DFT results

We ran HSE on the (100) double perovskite Ba2InTaO6 surface (O-terminated, with 2 Ba beneath, from the bulk band edges) and found that its surface electron affinity (EA) is -1.0 eV. We ran r²SCAN on the (110) BiGaAl2O6 surface (space group C2/c) (O-terminated, with Bi beneath, from the bulk band edges) and found that its surface electron affinity (EA) is 3.0 eV. We ran r2SCAN+rVV10 on the (11-20) K6CoS4 surface (space group P63mc) (K-terminated, with KS beneath, from the bulk band edges) and found that its surface electron affinity (EA) is 0.6 eV. When the (112) AlVO4 surface (space group I-4) (terminated by a half layer of O, with 2 O and AlV beneath, from the bulk band edges) is calculated with HSE, the surface electron affinity (EA) is 4.6 eV. We ran r²SCAN on the (11-1) KAsOF4 surface (space group P21/c) (terminated by F (out of 3 F), with 2 F (out of 3 F) and O beneath, from the bulk band edges) and found that its surface electron affinity (EA) is 3.7 eV. When the (100) Pb2CdSeTe2 surface (space group Imm2) (8.7 Å thick) is calculated with GGA-PBEsol, the surface electron affinity (EA) is 4.3 eV. We ran HSE on the (010) LaB2O4Cl surface (space group P-1) (Cl-terminated, with La, O and O beneath, from the bulk band edges) and found that its surface electron affinity (EA) is 1.6 eV. We ran HSE on the (010) surface of Ba2TiOF6 (space group Cc) (ending in F over BaF, from the bulk band edges) and found that its surface electron affinity (EA) is 2.7 eV. When the (010) C20H24N2O14Rb2 surface (space group P-1) (H-terminated, with 2 H beneath, from the bulk band edges) is calculated with HSE, the surface electron affinity (EA) is 4.1 eV. When the (001) surface of Nb3Se5Cl7 (space group P21/m) (ending in Se over Nb, 2 Cl, 2 Cl and Cl, from the bulk band edges) is calculated with HSE, the surface electron affinity (EA) is 4.5 eV. We ran HSE on the (010) BaGa2O4 surface (space group Cmc21) (O-terminated, with 2 Ga beneath, from the bulk band edges) and found that its surface electron affinity (EA) is 3.0 eV. We ran r2SCAN+U on the (10-10) 2H delafossite AgCoO2 surface (AgO2-terminated, with 2 Co beneath, from the bulk band edges) and found that its surface electron affinity (EA) is 4.2 eV. We ran HSE on the (001) La2MgPtO6 surface (space group P21/c) (terminated by a half layer of La2O2, with 2 O beneath, from the bulk band edges) and found that its surface electron affinity (EA) is 0.6 eV. When the (0001) 1T-PtS2 surface (space group P-3m1) (S-terminated, with Pt beneath, from the bulk band edges) is calculated with r2SCAN+rVV10, the surface electron affinity (EA) is 5.1 eV. We ran HSE on the (11-1) AgGaSeS surface (space group Cc) (Ag-terminated, with S beneath, from the bulk band edges) and found that its surface electron affinity (EA) is 4.1 eV. We ran r²SCAN on the (11-1) ordered CuBSe0.5S1.5 surface (space group C2) (S-terminated, with CuB beneath, from the bulk band edges) and found that its surface electron affinity (EA) is 3.4 eV. We ran HSE on the (010) Sc2CrF8 surface (space group C2/m) (terminated by 2 F, with Sc2CrF4 beneath, from the bulk band edges) and found that its surface electron affinity (EA) is 2.0 eV. We ran r2SCAN+rVV10 on the (100) surface of C10H8CoN8O2 (space group P-1) (ending in half a plane of O2H2 over half a plane of H, CNH2 (out of C2N2H2), half a plane of C, H, CN (out of C2N2H2), half a plane of H, H, half a plane of O2H2 and N, from the bulk band edges) and found that its surface electron affinity (EA) is 3.9 eV. We ran HSE on the (100) YNiO3 surface (space group Pnma) (5.5 Å thick) and found that its surface electron affinity (EA) is 5.2 eV. When the (100) surface of YOF (space group Pnma) (ending in O over Y, from the bulk band edges) is calculated with HSE, the surface electron affinity (EA) is -0.6 eV. We ran HSE on the (010) BeZnS2 surface (space group Cm) (3.6 Å thick) and found that its surface electron affinity (EA) is 2.4 eV. We ran r2SCAN+rVV10 on the (100) Ca3PI3 surface (space group I4132) (Ca-terminated, with CaPI3 beneath, from the bulk band edges) and found that its surface electron affinity (EA) is 2.7 eV. When the (10-11) surface of Bi6SeO12 (space group R-3) (ending in O over Se, from the bulk band edges) is calculated with r²SCAN, the surface electron affinity (EA) is 3.9 eV. When a sheet of Mg2Ga2S5 (space group P-3m1) (2 layers) is calculated with rVV10, the surface electron affinity (EA) is 4.6 eV. We ran r²SCAN on the (001) Zr2O(AsO4)2 surface (space group C2/m) (ZrO3-terminated, with OAs beneath, from the bulk band edges) and found that its surface electron affinity (EA) is 1.9 eV. When the (110) surface of Ca2V2O7 (space group C2/m) (ending in 2 O over Ca, from the bulk band edges) is calculated with r²SCAN, the surface electron affinity (EA) is 3.6 eV.